Computed values

With r2SCAN+rVV10 with HSE06 band edges, we obtain for Cmc21 Ge2ON2(110) on R-3c Al2O3(11-23), fit 2 a barrier height for holes going from the film to the substrate of 0.822 eV and a barrier height for electrons going from the substrate to the film of -2.92 eV.

With r2SCAN+rVV10, we obtain for tetragonal FrAuBr3 [I4/mmm, #139] an electron effective mass m* of 0.20 m₀.

Calculations on trigonal LiCoS2 [P-3m1, #164] with r²SCAN yield an electric field gradient (EFG) V_zz at lithium nuclei of -0.025 ×10²¹ V/m², an EFG asymmetry parameter η at the Li site of 0.00, a magnitude of e²qQ/h at the Li site of 0.024 MHz, a highest Li NQR frequency of 0.012 MHz, an electric field gradient (EFG) V_zz at cobalt nuclei of 2.05 ×10²¹ V/m² and an EFG asymmetry parameter η at the Co site of 0.00.

With revPBE, we obtain for calomel (HgCl) (remark: it relaxed far from the starting structure) a formation energy per atom of -0.5 eV per atom. In experiments on HgCl (I4/mmm), the formation enthalpy is -265.22 kJ/mol for Hg2Cl2 (298 K).

Calculations on a La-site vacancy in monoclinic LaNb7O12 [P2_1/c, #14] (in the growth regime where the defect forms most readily) with r2SCAN with HSE06 band edges (remark: further charges may be stable) yield a ΔH_f (E_F = E_VBM + E_g/2) of 1.44 eV.

Calculations on Sb2Te3/SnSe2 bilayer with r2SCAN+rVV10 (remark: unreliable, as it has next to no gap) yield a binding energy per unit area of 14.3 meV/Å², an interlayer distance of 3.51 angstrom and an interfacial dipole step ΔV of -0.170 eV.

Calculations on monoclinic NpPuO6Br2 [C2/m, #12] with r²SCAN yield a density of states at the Fermi energy including spin-orbit interaction of 0.35 per eV per atom.

Calculations on rhombohedral NaSr3TaS6 [R-3c, #167] with r²SCAN yield an average Bader volume per Na atom of 9.3 Å^3, an average Bader volume per Sr atom of 18.8 Å^3, an average Bader volume per Ta atom of 11.7 Å^3 and an average Bader volume per S atom of 30.9 Å^3.

With PET-OMat-S (machine-learned potential), we obtain for monoclinic Pb4Cd2S3Se3 [C2/m, #12] (+0.75% [010] uniaxial strain) a min. optical phonon freq. at Γ (imag. as negative) of -46.37 cm-1.

With r²SCAN, we obtain for tetragonal Sr2AgIn8 [P4/mmm, #123] an electric field gradient (EFG) V_zz at strontium nuclei of 0.37 ×10²¹ V/m², an EFG asymmetry parameter η at the Sr site of 0.00, a magnitude of e²qQ/h at the Sr site of 2.70 MHz and a highest Sr NQR frequency of 0.450 MHz.

Calculations on the (010) face of orthorhombic Rb2PdO2 [Immm, #71] (12.3 Å thick film) with r²SCAN yield a γ_surf of 0.8 J/m^2.

Calculations on orthorhombic HoRhGe2 [Immm, #71] with r²SCAN yield an imaginary part of the interband dielectric function at 0.5 eV of 46, an imaginary part of the interband dielectric function at 0.75 eV of 29, an imaginary part of the interband dielectric function at 1 eV of 26, an imaginary part of the interband dielectric function at 1.25 eV of 22, an imaginary part of the interband dielectric function at 1.5 eV of 19 and an imaginary part of the interband dielectric function at 2 eV of 16.